Simulation summary

compound	symmetry	theory	result
CaGa2Sb2O7	R32	MACE-MPA-0 (machine-learned potential)	unit cell volume (hexagonal axes, Z = 3) 597.1 Å³; volume per atom 16.59 Å³
LaY2RhPd2Ge3	Amm2	MACE-MPA-0 (machine-learned potential)	unit cell volume (Z = 2) 369.3 Å³
cesium potassium lithium fluoride Cs2K3LiF6	C2	r²SCAN	unit cell volume 491.5 Å³; number of formula units Z 2
intermetallic YSc3Mg12	P4/mmm	r²SCAN	unit cell volume (16 atoms) 376.5 Å³
intermetallic CrCo3	Pm-3m	MS-PBEl	unit cell volume (Z = 1) 40.66 Å³; volume per atom 10.17 Å³
NbCrMo4	P2/m	HSE	unit cell volume (Z = 1) 90.55 Å³
intermetallic BaPt2Zn4	I4/mmm	mBEEF	unit cell volume 244.0 Å³; number of atoms in the cell 14
BiFeO2S	P4mm	GGA-PBE	unit cell volume (5 atoms) 82.50 Å³
rubidium potassium chloride RbKCl2	P4/mmm	PET-OMat-S (machine-learned potential)	unit cell volume 141.0 Å³; number of formula units Z 1
tin lead silicide SnPb12Si	R3m	r²SCAN	unit cell volume (hexagonal axes) 1671 Å³; number of formula units Z 3
Mg2Rh	C2/m	r²SCAN	unit cell volume 101.6 Å³; number of atoms in the cell 6
Ge2As2S7	Pba2	r²SCAN	unit cell volume (Z = 2) 759.4 Å³; volume per atom 34.52 Å³
strontium titanium oxide SrTiO3	P63/mmc	PET-MAD-S 1.6 (machine-learned potential)	unit cell volume (Z = 6) 369.5 Å³
wolframite NiWO4	-	BLYP	unit cell volume 135.2 Å³; number of atoms in the cell 12
RbFeTi3O8	Cm	r²SCAN	unit cell volume 365.6 Å³; number of atoms in the cell 26
intermetallic LaCu2GaSn	P4/nmm	r2SCAN+SOC	unit cell volume (10 atoms) 198.3 Å³